Formula	Symmetry	Functional	Result
K2TaNbO6	P4/mmm	LAK	cell volume 129.6 Å³; number of atoms in the cell 10
SrPdNiZn5	Imm2	PET-OMat-S (machine-learned potential)	cell volume (Z = 2) 294.6 Å³; volume per atom 18.41 Å³
K$_2$B$_{12}$F$_{12}$·4H$_2$O	P$\bar{1}$	r2SCAN	cell volume (Z = 2) 836.8 Å³
CaPbF$_6$ (calcium hexafluoroplumbate)	Cmcm	HSE06	cell volume 707.2 Å³; number of formula units Z 4; volume per atom 22.10 Å³
C$_4$N$_4$Te$_4$	C2/m	HSE06+D3	cell volume (24 atoms) 435.4 Å³
Sn$_3$SeS$_5$	R3	PET-OMAD-S+D3(BJ) (machine-learned potential)	cell volume (hexagonal axes) 579.9 Å³; number of atoms in the cell 27
ZrAg2	Cmcm	r2SCAN	cell volume (Z = 4) 225.7 Å³
MgNiF$_6$	R$\bar{3}$	r2SCAN+U+rVV10	cell volume (hexagonal axes, Z = 3) 255.6 Å³
SbAs (antimony arsenide)	R3m	r2SCAN+D3(BJ)	cell volume (hexagonal axes) 153.3 Å³; number of atoms in the cell 6
Nb$_4$Co$_5$NiAl$_2$	Amm2	r2SCAN	cell volume (Z = 2) 313.4 Å³
ZrVN$_2$	Pmmm	PBE	cell volume 43.53 Å³; number of atoms in the cell 4; volume per atom 10.88 Å³
HfPt6Ga	P4/mmm	PBEsol	cell volume 122.3 Å³; number of formula units Z 1
Ti$_5$Cu$_3$Pt$_2$	P3m1	PBEsol	cell volume (Z = 1) 147.1 Å³
BaTh2O2N2	R-3m, #166	r2SCAN+rVV10	cell volume (hexagonal axes, 21 atoms) 365.4 Å³; volume per atom 17.40 Å³
Se (selenium)	Pm$\bar{3}$m	PBE	cell volume 22.61 Å³; number of atoms in the cell 1
InB$_3$N$_4$	Pmm2	PBE+D3(BJ)	cell volume (Z = 1) 89.39 Å³
ZrTe$_5$ (zirconium pentatelluride)	Cmcm	r2SCAN+D3(BJ)	cell volume (24 atoms) 809.8 Å³
Al$_3$Ga$_2$Sb$_5$	C2	SevenNet-l3i5 (machine-learned potential)	cell volume 599.7 Å³; number of formula units Z 2
HfZrTa$_2$Si$_2$	Cm	vdW-DF-cx	cell volume 205.7 Å³; number of formula units Z 2
La$_8$Zn$_7$C$_8$Sb	Cm	r2SCAN	cell volume 992.6 Å³; number of atoms in the cell 48; volume per atom 20.68 Å³
ZnCo$_2$HfO$_6$	R3	r2SCAN+U	cell volume (hexagonal axes) 300.6 Å³; number of formula units Z 3
Sr2MnTcO6	I4/mmm	r2SCAN+U	cell volume (20 atoms) 242.8 Å³
InAl2N3	P3m1	PET-OMAD-S (machine-learned potential)	cell volume (Z = 1) 72.47 Å³; volume per atom 12.08 Å³
ZrTaC$_2$	C2/m	r2SCAN	cell volume (Z = 4) 191.7 Å³